Formula & Space group & Case & Functional & Remark & Result \\
\hline
wurtzite CdS & P6$_{3}$mc, hexagonal & substitutional Co impurity at the Cd site, under the most favorable growth conditions for the defect & r²SCAN+rVV10 with HSE06 band edges & - & formation energy with Fermi level at valence band top (charge +1) -0.02 eV; formation energy with Fermi level at valence band top (charge 0) 0.20 eV; formation energy with Fermi level at valence band top (charge -1) 2.79 eV \\
HgMg$_{2}$Se$_{4}$Zn & I$\bar{4}$2m, tetragonal & Zn antisite on the Hg site, under the most favorable growth conditions for the defect & r²SCAN+rVV10 with HSE06 band edges & - & formation energy with Fermi level at valence band top (charge +2) 1.07 eV; formation energy with Fermi level at valence band top (charge 0) 0.07 eV \\
Ag$_{2}$HgSe$_{4}$Sn & Pmn2$_{1}$, orthorhombic & substitutional Nd impurity at the Hg site, under the most favorable growth conditions for the defect & r²SCAN+rVV10 with HSE06 band edges & - & formation energy with Fermi level at valence band top (charge +1) 0.62 eV; formation energy with Fermi level at valence band top (charge 0) 1.05 eV \\
Au3SnP7 & P21/m & P vacancy, site 2e at 0.26 0.25 0.71, in the growth that favours it most & r²SCAN with HSE06 band edges & further charges may be stable & formation energy with Fermi level at valence band top (charge 0) 2.36 eV; formation energy with Fermi level at valence band top (charge -1) 2.49 eV; formation energy with Fermi level at valence band top (charge -2) 2.64 eV; formation energy with Fermi level at valence band top (charge -3) 2.98 eV \\